Computed values

r2SCAN+rVV10 gives C24H12B2N4S4 (P-1) an average electron effective mass of 2.20 m_e.

r2SCAN predicts that the (0 0 1) surface of SnIn3Pd4Ba2 (P-4m2) (Pd-terminated, with InSn beneath and, on the other side, Ba-terminated, with In beneath) has an average surface formation energy of 0.86 J/m² and a mean surface stress (fxx + fyy)/2 (tension positive) of -0.6 N/m.